KNa3TcO5 (C2/m) / DFT (r2SCAN) / Vzz at the K nucleus: 1.77 ×10²¹ V/m² / potassium electric field gradient (EFG) asymmetry parameter: 0.13 / magnitude of CQ(K): 2.59 MHz / highest ν_NQR(K): 1.30 MHz / Vzz at the Tc nucleus: 22.4 ×10²¹ V/m² / technetium electric field gradient (EFG) asymmetry parameter: 0.89
Ti₂MoPd (P4/mmm) / WC / density of states within about 0.2 eV of the Fermi energy: 0.691 states/eV per atom / mean carrier speed at the Fermi energy: 3.252 10⁵ m/s
Ag5PS4Cl2 (Amm2), holes / HSE06+SOC / 300 K Seebeck coefficient when doped to 1e+18 carriers per cubic centimeter: 643 μV/K / 300 K Seebeck coefficient when doped to 1e+19 carriers per cubic centimeter: 445 μV/K / 300 K Seebeck coefficient when doped to 1e+20 carriers per cubic centimeter: 250 μV/K / 300 K Seebeck coefficient when doped to 1e+21 carriers per cubic centimeter: 76 μV/K
Sr5Al5Ge (P-6m2) / DFT (r2SCAN) / 11 component of the elastic stiffness tensor in Voigt notation: 70.2 GPa / 12 component of the elastic stiffness tensor in Voigt notation: 23.2 GPa / 13 component of the elastic stiffness tensor in Voigt notation: 22.4 GPa / 33 component of the elastic stiffness tensor in Voigt notation: 74.9 GPa / 44 component of the elastic stiffness tensor in Voigt notation: 21.9 GPa